Computed values

According to r2SCAN+rVV10, Fe2Se in Cmcm has a volume of the unit cell (12 atoms) of 201.4 Å³.
At the PET-OMat-S+D3(BJ) (machine-learned potential) level, Zr3Ge3N8 in Imm2 shows a volume of the unit cell of 341.4 Å³, a number of atoms in the cell of 28 and a volume per atom of 12.19 Å³.
At the DFT-PBE level, antiperovskite Sr3NP in Pm-3m shows a volume of the unit cell of 130.4 Å³ and a number of atoms in the cell of 5.
At the vdW-DF-cx level, NbS2Cl2 in C2/m shows a volume of the unit cell of 429.8 Å³ and a number of formula units Z of 4.
At the hybrid DFT (HSE06) level, SbB3O6 in C2 shows a volume of the unit cell (20 atoms) of 227.2 Å³.
According to r2SCAN+U, CrCmO3 in Pnma has a volume of the unit cell (20 atoms) of 229.4 Å³.
At the PET-OMat-S (machine-learned potential) level, Ag4Zr in I4/m shows a volume of the unit cell (Z = 2) of 183.8 Å³.
At the DFT-PBEsol level, TiMoPt2 in Cmcm shows a volume of the unit cell of 238.9 Å³ and a number of formula units Z of 4.
According to vdW-DF-C09, r-BN in R3m has a volume of the unit cell (hexagonal axes) of 50.66 Å³ and a number of formula units Z of 3.
At the optPBE-vdW level, Sc2Se2Te in R3m shows a volume of the unit cell (hexagonal axes) of 401.1 Å³ and a number of formula units Z of 3.
According to SCAN+rVV10, Na6OSe2 in P-3m1 (remark: doubtful: the cell isn't fully relaxed) has a volume of the unit cell of 175.9 Å³ and a number of atoms in the cell of 9.
According to DFT (r2SCAN), NiLi2Sr in Cmcm has a volume of the unit cell (16 atoms) of 358.3 Å³.
According to PET-OMat-S (machine-learned potential), Ir7CoFe4 in Cmmm (remark: not the ground state) has a volume of the unit cell of 319.8 Å³, a number of atoms in the cell of 24 and a volume per atom of 13.32 Å³.
According to DFT (r2SCAN), InYS2 in R3m has a volume of the unit cell (hexagonal axes, 12 atoms) of 312.2 Å³.
At the DFT (r2SCAN) level, Mn2SbAs in P-6m2 shows a volume of the unit cell of 78.48 Å³ and a number of atoms in the cell of 4.
According to r2SCAN+rVV10, Fe2Ga2Te5 in Pmmn has a volume of the unit cell of 525.8 Å³ and a number of atoms in the cell of 18.
At the DFT (r2SCAN) level, AuPdV in Pmmm shows a volume of the unit cell of 89.86 Å³ and a number of atoms in the cell of 6.
According to rVV10, Al3ReU2 in P63/mmc has a volume of the unit cell (12 atoms) of 225.6 Å³.
At the DFT-PBEsol level, Hg2Mg2SeTe3 in Cm shows a volume of the unit cell of 518.1 Å³ and a number of formula units Z of 2.
According to DFT (LDA), beta-Sn3N4 has a volume of the unit cell (Z = 2) of 222.2 Å³.
According to OFR2, Fe2CoSi in Fm-3m has a volume of the unit cell (16 atoms) of 169.2 Å³ and a volume per atom of 10.58 Å³.
According to PET-OMAD-S (machine-learned potential), Au2VNb2 in I4/mmm has a volume of the unit cell (Z = 2) of 163.8 Å³ and a volume per atom of 16.38 Å³.
At the DFT-PBEsol level, Al4Ni3Ru2Ta in P4mm shows a volume of the unit cell of 129.1 Å³ and a number of formula units Z of 1.
At the r2SCAN+rVV10 level, Na3LiTl4Br8 in R-3m shows a volume of the unit cell (hexagonal axes) of 1425 Å³ and a number of formula units Z of 3.